When HfZr2Ni4Bi2Sb2 (space group I-42m, tetragonal) is calculated with r²SCAN + SOC, the VB spin splitting is 7 meV, the valence-band spin-splitting coefficient α is 0.11 eV Å and the SOC-induced conduction-band spin splitting is 0.00 meV. We ran r²SCAN+rVV10 on Te2Se (space group P63/mmc) and found that its real part ε1 of the complex permittivity for 633 nm light is -32 and its imaginary part of the dielectric function at 633 nm is 21. We ran r²SCAN+rVV10 with HSE06 band edges on P63/mmc Ru(0001) on Fm-3m Na2S(111) (remark: this method failed a lab check: a barrier's change between two metals on one substrate) and found that its electron injection barrier is 1.87 eV and its hole injection barrier is 1.72 eV. We ran r²SCAN+rVV10 on MgBeSn2As4 (space group I-4, tetragonal) and found that its energy above the convex hull is 23 meV/atom, its cohesive energy is 3.41 eV/atom, its mass per unit volume is 4.82 g/cm3 and its DFT+SOC formation energy is -0.304 eV/atom. We ran r2SCAN on Mg2PdO4 (space group Cmmm, orthorhombic) and found that its static k value is 8.8. We ran r2SCAN on MgZr2 (space group R-3m, rhombohedral) and found that its room-temperature resistivity is 57.8 μΩ·cm. We ran r²SCAN+U on ZnFe3O(PO4)3 (space group P21/m) and found that its effective mass of electrons is 12.00 mₑ. When an Ag-on-Cu antisite in AgCuIn2S4 (space group I-42m, tetragonal) (under the most favorable growth conditions for the defect) is calculated with r²SCAN with HSE06 band edges, the formation energy at the VBM for charge state 0 is 0.18 eV. When Ca2La (space group C2/m, monoclinic) is calculated with r2SCAN, the plasma energy ħω_p is 1.14 eV, the vF,rms is 1.62 ×10⁵ m/s, the ρ0λ product is 67.8 ×10⁻¹⁶ Ω m², the plasma frequency along the direction where it is lowest is 0.80 eV, the Drude plasma energy (maximum over directions) is 1.33 eV and the product of resistivity and electron mean free path along the most favourable axis is 52.9 ×10⁻¹⁶ Ω m². When Sc3CSbN (space group P-3m1, trigonal) is calculated with r2SCAN, the modulus of elasticity in shear is 72.1 GPa, the elastic modulus (E) is 179 GPa, the Poisson ratio (ν) is 0.24, the mass per unit volume is 4.96 g/cm3, the inverse volume compressibility is 115 GPa and the universal anisotropy is 0.13. When ScCoRu2C (space group P4/mmm, tetragonal) is calculated with r2SCAN, the net magnetization is 0.00 μB per atom. We ran r2SCAN on lithium zinc germanate (space group Pmn2_1, orthorhombic) and found that its powder d_eff is 0.57 pm/V, its maximum SHG coefficient d for parallel pump and harmonic polarizations is 1.37 pm/V and its Miller's ratio is 0.061 pm/V. When ZrMoSi (space group Pnma, orthorhombic) is calculated with PET-OMAD-S (machine-learned potential) (remark: without LO-TO splitting), the highest-frequency Γ mode without LO–TO splitting is 394 cm⁻¹. When KNaTe (space group Pnma) is calculated with r²SCAN+rVV10, the effective mass of electrons is 0.25 mₑ. We ran HSEsol+SOC on Fr2ZnF4 (space group I4/mmm, tetragonal) and found that its effective mass of electrons is 0.35 mₑ. We ran r²SCAN shifted to the HSE06 gap on SrCaSi (space group Pnma, orthorhombic) and found that its refractive index at 589 nm for light polarized along a is 4.68, its refractive index along the b axis at 589 nm is 3.80 and its refractive index along the c axis at 589 nm is 4.41. We ran r²SCAN + SOC on electrons in Sr2P2S6 (space group P2_1/c, monoclinic) and found that its max. power factor/τ (T = 300 K) is 9.2 ×10¹⁰ W/(m K² s), its max. power factor/τ (T = 600 K) is 20 ×10¹⁰ W/(m K² s) and its max. power factor/τ (T = 900 K) is 23 ×10¹⁰ W/(m K² s). When Sc6Cu2In (space group Immm, orthorhombic) is calculated with r2SCAN, the resistivity × MFP, worst axis is 57.0 ×10⁻¹⁶ Ω m² and the degree of transport spin polarisation is 25 %. When LaTiPt2Ge2 (space group P-3m1, trigonal) (cell parameters taken from LaScPt2Ge2) is calculated with PBEsol+DMFT, the highest long-lived on-site d-electron moment in the paramagnetic (PM) phase is 0.308 μ_B, the max. d-shell μ_inst is 1.603 μ_B and the quasiparticle mass enhancement factor m*/mb is 1.165. We ran HSE06 + SOC on electrons in CuGe2P3 (space group Cc) and found that its peak τ-scaled power factor σS²/τ at 300 K under the constraint abs(S) ≥ 100 μV K⁻¹ is 4.4 ×10¹⁰ W/(m K² s) and its peak τ-scaled power factor σS²/τ at 600 K under the constraint abs(S) ≥ 100 μV K⁻¹ is 23 ×10¹⁰ W/(m K² s). When Ag2HgSnTeS3 (space group Cm) is calculated with r²SCAN+rVV10, the Ag phonon band center is 70 cm⁻¹, the Hg phonon band center is 55 cm⁻¹, the Sn phonon band center is 137 cm⁻¹, the Te phonon band center is 108 cm⁻¹ and the S phonon band center is 237 cm⁻¹. We ran HSE06 + SOC on germanium ditelluride (space group I-42d, tetragonal) and found that its thermopower of the undoped material at 300 K assuming DOS-proportional scattering is 398 μV/K, its thermopower of the undoped material at 600 K assuming DOS-proportional scattering is 95 μV/K and its thermopower of the undoped material at 900 K assuming DOS-proportional scattering is -6 μV/K. When Ca4Sb3 (space group I-43d) is calculated with r²SCAN+rVV10, the absorption cross section per unit volume of a small sphere in water from 400 to 700 nm is 7.8 μm²/μm³ and the absorption cross section per unit volume of a small sphere in water from 700 to 1350 nm is 12 μm²/μm³. When Sr2EuCu2GaO7 (space group Ima2) (at 600 K) is calculated with r2SCAN, the median phonon MFP for thermal transport is 6.9 nm, the median group velocity vg of the heat carriers is 2.7 km/s and the median lifetime of heat-carrying phonons is 2.6 ps.